Calculated properties

| Compound | Symmetry | Method | Result |
|---|---|---|---|
| LuCs3H6 | C2/m | HSE06 | unit cell volume 495.2 Å³; number of formula units Z 2 |
| In2O (diindium monoxide) | Cmcm | r²SCAN | unit cell volume (Z = 48) 3063 Å³ |
| AgFeCa2O6 | R-3 | CHGNet 0.3.0 (machine-learned potential) | unit cell volume (hexagonal axes) 359.6 Å³; number of atoms in the cell 30 |
| Nb2Hf | Cmmm | HSE06 | unit cell volume (12 atoms) 233.5 Å³ |